Calculated properties

Crystal, Symmetry, Functional, Result
Be8SnSi8Sb15, C2, DFT (PBEsol), unit cell volume 1542 Å³; number of formula units Z 2
Lu2ScTl3, Cmmm, r2SCAN meta-GGA, unit cell volume 293.2 Å³; number of atoms in the cell 12
Li2Pb2Se3, C2/m, DFT-LDA, unit cell volume 327.5 Å³; number of formula units Z 2
EuNiGe3, I4mm, DFT (PBEsol), unit cell volume (10 atoms) 178.7 Å³; volume per atom 17.87 Å³
Co2NbSi, P2_1/m, r2SCAN meta-GGA, unit cell volume 304.1 Å³; number of formula units Z 6
Y5Lu3Sb8, R-3m, MACE-MPA-0 (machine-learned potential), unit cell volume (hexagonal axes) 1410 Å³; number of atoms in the cell 48; volume per atom 29.37 Å³
Al4SbPAs2, Pm, PET-OMat-S (machine-learned potential), unit cell volume 195.3 Å³; number of formula units Z 1
Ce2Ni7Al3, Cmmm, r2SCAN meta-GGA, unit cell volume 348.0 Å³; number of atoms in the cell 24
hcp Fe, -, PET-OMAD-S (machine-learned potential), unit cell volume (2 atoms) 19.63 Å³; volume per atom 9.813 Å³
Ni4InSb, P-6m2, PET-OMat-S (machine-learned potential), unit cell volume 83.89 Å³; number of atoms in the cell 6
V3B4, Immm, r2SCAN meta-GGA, unit cell volume 118.2 Å³; number of formula units Z 2
Mn2Pd2B, Cmmm, r2SCAN meta-GGA, unit cell volume (10 atoms) 139.3 Å³
RbNiF4, P-1, DFT (PBE), unit cell volume 320.0 Å³; number of atoms in the cell 18
Ga2AlB3, P-1, r2SCAN meta-GGA, unit cell volume 859.0 Å³; number of atoms in the cell 72
Ga3Al5P8, P3m1, r2SCAN meta-GGA, unit cell volume (16 atoms) 327.4 Å³
Fe5WSi4, P4/mmm, HSE06 hybrid DFT, unit cell volume 104.9 Å³; number of formula units Z 1
HgSe2, Pa-3, r²SCAN+rVV10, unit cell volume (12 atoms) 304.7 Å³
NiCoFe4O8, C2/m, r²SCAN+U, unit cell volume 294.0 Å³; number of atoms in the cell 28
CaCu2O3, Cmmm, r2SCAN meta-GGA, unit cell volume (12 atoms) 142.2 Å³
SnPbGe2Si2, Cm, MACE-MPA-0 (machine-learned potential), unit cell volume 639.4 Å³; number of atoms in the cell 24; volume per atom 26.64 Å³
KYO2, R-3m, TPSS, unit cell volume (hexagonal axes) 195.2 Å³; number of formula units Z 3
cubic CdSe, F-43m, r2SCAN meta-GGA, unit cell volume 229.9 Å³; number of formula units Z 4; volume per atom 28.73 Å³
Hf2ZrTaW4Si4, Amm2, r²SCAN+SOC, unit cell volume 381.2 Å³; number of formula units Z 2
Hf2TiNbN4, P3m1, r²SCAN+rVV10, unit cell volume 86.77 Å³; number of atoms in the cell 8
SrPd2ZnAl, I-4m2, DFT (PBEsol), unit cell volume (Z = 2) 194.9 Å³
CuInSe2, C2/m, PET-OMat-S (machine-learned potential), unit cell volume (32 atoms) 685.1 Å³
CaAs2, Pnma, SevenNet-0 (machine-learned potential), unit cell volume (Z = 4) 282.2 Å³
Al3Si, Pm-3m, r2SCAN meta-GGA, unit cell volume (Z = 1) 61.49 Å³
LaNiAs, P6_3/mmc, rMS-RPBEl, unit cell volume (6 atoms) 122.5 Å³; volume per atom 20.41 Å³
Cs2Pb2F3I3, Pmm2, PET-MAD-S 1.6 (machine-learned potential), unit cell volume 403.2 Å³; number of formula units Z 1
Be2Zn2S3Se, P3m1, DFT (PBE), unit cell volume (8 atoms) 144.8 Å³
Ba3SrZn4O8, Pm, r2SCAN meta-GGA, unit cell volume 241.2 Å³; number of formula units Z 1; volume per atom 15.07 Å³